## Mg4CoIn [Immm]
r2SCAN meta-GGA results
energy of formation: -0.02 eV per atom

## CaAuAl [Pnma]
r2SCAN meta-GGA results
states at the Fermi level: 0.34 per eV per atom

## Cu2InAlSe4 [I-42m]
r2SCAN meta-GGA results
rms displacement at 298 K (Se, c): 0.097 Å
rms displacement at 298 K (Se, perpendicular to c): 0.102 Å

## Ge channel with an a-Ti0.5Y0.5O1.07N0.46 dielectric
r2SCAN meta-GGA results
remark: a learned potential made the glass; this method failed its lab check
insulator density: 4.408 g/cm³
insulator's optical permittivity: 5.058

## HfPtPd2 [Cmcm], (001) surface, 4.6 Å film
HSE12s results
calculated band gap: 0.00 eV

## La6In2CO (111) surface [Fm-3m], O termination above La3In and, on the other side, La3In termination above C
r2SCAN meta-GGA results
mean surface energy: 0.91 J/m²
mean tensile surface stress averaged over directions: 0.4 N/m

## rhombohedral pyrochlore La3Zn2Sb3O14, hole carriers
HSE06 with spin–orbit coupling results
Seebeck coefficient at 300 K (doping 1e+18 per cm³): 615 μV/K
Seebeck coefficient at 300 K (doping 1e+19 per cm³): 417 μV/K
Seebeck coefficient at 300 K (doping 1e+20 per cm³): 228 μV/K
Seebeck coefficient at 300 K (doping 1e+21 per cm³): 82 μV/K

## R-3m Bi(01-12) on Pmc21 ScAlN2(110) [wurtzite (10-10)]
r2SCAN+rVV10 results
shortest distance across: 2.35 Å
interface dipole: 0.824 eV